Calculations on K$_2$SiS$_3$ (C2/m) with r2SCAN+rVV10 yield a heat capacity at constant volume (50 K) of 47.4 J/(mol K), a heat capacity at constant volume (100 K) of 87.0 J/(mol K), a heat capacity at constant volume (200 K) of 120.0 J/(mol K), a heat capacity at constant volume (298 K) of 133.2 J/(mol K), a heat capacity at constant volume (600 K) of 144.6 J/(mol K) and a heat capacity at constant volume (1000 K) of 147.6 J/(mol K).